First-principles data

* Mn2InW3Se8 (Cm): r2SCAN+U, with PBEsol+U's ε∞ highest zone-centre vibrational frequency including the LO shift 242 cm⁻¹, refractive index for light polarised along the slowest principal axis 2.79